- MgZnNiPtS4 (space group Pm): r2SCAN+rVV10 volume of the unit cell 1419 Å³, number of formula units Z 10
- Hg3Rb2Se4 (space group C222, orthorhombic): r2SCAN+rVV10 volume of the conventional unit cell (18 atoms) 541.3 Å³
- Hf2PbSrS6 (space group Amm2, orthorhombic): PBEsol unit-cell volume 461.6 Å³, number of formula units Z 2
- ordered MgPbP1.5As0.5 (space group C2, monoclinic): HSE06 volume of the conventional unit cell (16 atoms) 431.3 Å³
- In3GaN2As2 (space group Pm): PET-OMat-S (machine-learned potential) volume of the conventional unit cell (8 atoms) 165.8 Å³
- In4GaN2Sb3 (space group R3m): r²SCAN unit cell volume (hexagonal axes, Z = 3) 758.1 Å³
- 4H-C: LAK unit cell volume 45.82 Å³, number of atoms in the cell 8
- TlBaSe6I (space group P-6m2, hexagonal): HSE06 cell volume V (9 atoms) 331.2 Å³
- ThMgI4Br2 (space group C2/m, monoclinic): HSE06+D3(BJ) unit cell volume (16 atoms) 602.9 Å³
- Ga2CO (space group R3m): PBE volume of the conventional unit cell (hexagonal axes) 153.7 Å³, number of atoms in the cell 12
- Co2BaSb2 (space group I4/mmm, tetragonal): r2SCAN+rVV10 unit cell volume 225.1 Å³, number of atoms in the cell 10, volume per atom 22.51 Å³
- In2TeS (space group R-3m, rhombohedral): r²SCAN unit cell volume (hexagonal axes) 313.9 Å³, number of formula units Z 3
- FeF3 (space group Cmcm, orthorhombic): r2SCAN+U volume of the conventional unit cell 432.0 Å³, number of atoms in the cell 32, volume per atom 13.50 Å³
- SnHfSr2O6 (space group I4/m, tetragonal): PBE unit cell volume (20 atoms) 278.4 Å³
- LuO2H (space group P63/mmc, hexagonal): PBE cell volume V (8 atoms) 93.92 Å³
- ThBi2SbO4F5 (space group P21/m, monoclinic): r²SCAN volume of the unit cell (Z = 2) 398.1 Å³